Cr4Ni15Ga (space group P4/mmm); DFT (r2SCAN); mean Bader charge on chromium atoms 0.85 e; mean Bader charge on nickel atoms -0.26 e; mean Bader charge on gallium atoms 0.44 e
Fe(C4H4N8)(SCN)2·2H2O (space group P-1); r2SCAN+rVV10; mean Bader charge on iron atoms 1.41 e; mean Bader charge on carbon atoms 0.89 e; mean Bader charge on oxygen atoms -1.19 e; mean Bader charge on nitrogen atoms -0.78 e; mean Bader charge on hydrogen atoms 0.40 e; mean Bader charge on sulfur atoms 0.15 e
La2Pd4Al3Ge (space group P-4m2); DFT (r2SCAN); mean Bader charge on lanthanum atoms 1.58 e; mean Bader charge on palladium atoms -1.80 e; mean Bader charge on aluminum atoms 1.42 e; mean Bader charge on germanium atoms -0.22 e
Ba15Sr4Ca (space group P4/mmm); DFT (r2SCAN); mean Bader charge on barium atoms 0.20 e; mean Bader charge on strontium atoms -0.48 e; mean Bader charge on calcium atoms -1.08 e
Y2NiGe3 (space group Pmm2); DFT (r2SCAN); mean Bader charge on yttrium atoms 1.70 e; mean Bader charge on nickel atoms -0.77 e; mean Bader charge on germanium atoms -0.88 e
InZr4S8 (space group R-3m); r2SCAN+rVV10; mean Bader charge on indium atoms 0.94 e; mean Bader charge on zirconium atoms 2.09 e; mean Bader charge on sulfur atoms -1.16 e
Sr8Pd2Pt (space group C2/m); DFT (r2SCAN); mean Bader charge on strontium atoms 0.96 e; mean Bader charge on palladium atoms -2.47 e; mean Bader charge on platinum atoms -2.69 e
CsSeO2F (space group P21/m); r2SCAN+rVV10; mean Bader charge on cesium atoms 0.91 e; mean Bader charge on selenium atoms 2.06 e; mean Bader charge on oxygen atoms -1.14 e; mean Bader charge on fluorine atoms -0.70 e